{"compound": "CuFeIBr3", "space_group": "P1", "method": "DFT-HSE06", "calculated least direct gap [eV]": 2.00, "calculated band gap with spin-orbit coupling [eV]": 1.92}
{"compound": "Cr3Cl5F", "space_group": "Cmmm", "method": "DFT-HSE06", "calculated least direct gap [eV]": 3.36}
{"compound": "K₂USnTe₄", "space_group": "P2/m, No. 10", "method": "r2SCAN+rVV10", "calculated least direct gap [eV]": 0.56, "calculated band gap with spin-orbit coupling [eV]": 0.34}
{"compound": "ZnGa₂SiSb₄", "space_group": "P222₁, No. 17", "method": "HSE06+D3", "calculated least direct gap [eV]": 0.82, "calculated band gap with spin-orbit coupling [eV]": 0.47, "density [g/cm³]": 5.54, "energy above competing phases [meV/atom]": 41}
{"compound": "chalcopyrite cadmium tin phosphide", "space_group": "I4̄2d, No. 122", "experimental value": "band gap 1.17 eV (chalcopyrite)", "method": "DFT-r2SCAN", "calculated least direct gap [eV]": 0.78}
{"compound": "Lu(OH)Se", "space_group": "P21/m", "method": "DFT-HSE06", "calculated least direct gap [eV]": 3.77, "calculated band gap with spin-orbit coupling [eV]": 3.11}
{"compound": "C₁₄H₁₆O₄Se", "space_group": "C2/c, No. 15", "method": "DFT-HSE06", "calculated least direct gap [eV]": 4.81, "calculated band gap with spin-orbit coupling [eV]": 4.76}
{"compound": "sanmartinite (zinc tungstate)", "experimental value": "density 7.87 g/cm³", "method": "B3LYP", "calculated least direct gap [eV]": 4.77, "calculated band gap with spin-orbit coupling [eV]": 4.73, "density [g/cm³]": 7.61, "energy above competing phases [meV/atom]": 78}